First-principles data

## Sr3CaAu4Sb4 (space group #42)
PET-OMAD-S (machine-learned potential) results
remark: doubtful: the cell and its end members may not have kept one structure
SrAuSb–CaAuSb mixing energy (P-6m2 endmembers as reference): 4.933 meV atom⁻¹